Computed values

Q: What does r2SCAN with HSE06 band edges give for a Hᵢ center in orthorhombic magnesium selenate (space group Cmcm, #63)?
A: The number of unpaired electrons in the +1 charge state is 0.00, the number of unpaired electrons in the 0 charge state is 1 and the number of unpaired electrons in the -1 charge state is 0.00.

Q: What does r2SCAN with HSE06 band edges give for a P(Si) center in scheelite-type zirconium silicate (remark: further charges may be stable)?
A: The number of unpaired electrons in the +1 charge state is 0.00 and the number of unpaired electrons in the 0 charge state is 1.